rhombohedral Ca1 H2 N2 Sr3 (R$\bar{3}$m)
functional: r2SCAN meta-GGA
cell volume (hexagonal axes): 906.2 Å³
number of formula units Z: 6
volume per atom: 18.88 Å³